We ran DFT-LDA on Mo1 P2 (C2/m) and found that its volume of the conventional unit cell (12 atoms) is 170.5 Å³.
When monoclinic In2Ge2O7 is calculated with DFT (PBE), the unit cell volume (Z = 2) is 296.8 Å³.
When Br1 F1 Rb3 (P3m1) is calculated with rev-vdW-DF2, the volume of the conventional unit cell is 197.7 Å³ and the number of formula units Z is 1.
When Ca3MgSc3Te8 (R-3m) is calculated with r2SCAN+rVV10, the volume of the conventional unit cell (hexagonal axes) is 1334 Å³, the number of formula units Z is 3 and the volume per atom is 29.65 Å³.
When Si1 Zr2 (I4/mcm) is calculated with hybrid DFT (HSE06), the unit cell volume is 231.1 Å³, the number of formula units Z is 4 and the volume per atom is 19.26 Å³.
We ran SevenNet-l3i5 (machine-learned potential) on Ag1 Au1 O4 Sr2 (C2/m) and found that its unit cell volume is 260.9 Å³, its number of formula units Z is 2 and its volume per atom is 16.30 Å³.
We ran DFT (r2SCAN) on Zr3Sn (P63/mmc) and found that its unit cell volume is 178.6 Å³ and its number of atoms in the cell is 8.
When Al1 In3 S4 (Pm) is calculated with DFT (PBEsol), the unit-cell volume is 179.1 Å³ and the number of formula units Z is 1.
We ran PET-OMAD-S (machine-learned potential) on Ba1 In1 Rh2 (R-3m) and found that its volume of the unit cell (hexagonal axes, Z = 3) is 301.8 Å³.
We ran DFT (PBEsol) on Co4 Ni2 Pd3 (C2/m) and found that its conventional cell volume is 215.3 Å³ and its number of atoms in the cell is 18.
When C2 Ga2 Mn1 V3 (P-6m2) is calculated with PET-OMat-S (machine-learned potential), the unit cell volume (16 atoms) is 188.6 Å³.
We ran DFT (PBE) on Na4ZrCO6 (C2) and found that its volume of the conventional unit cell (24 atoms) is 353.7 Å³ and its volume per atom is 14.74 Å³.
When Cu2 Ni1 Zn3 (P4/mmm) is calculated with optB88-vdW, the cell volume V (6 atoms) is 76.27 Å³.
When Ag6 Ga3 Mg2 (P-1) is calculated with DFT (r2SCAN), the unit-cell volume (11 atoms) is 194.0 Å³.
When C1 F1 N1 S1 Sn1 (Pnma) is calculated with r2SCAN+rVV10, the conventional cell volume is 388.4 Å³ and the number of formula units Z is 4.
We ran DFT-LDA on Y1 Zn1 (R-3m) and found that its cell volume V (hexagonal axes) is 125.8 Å³ and its number of formula units Z is 3.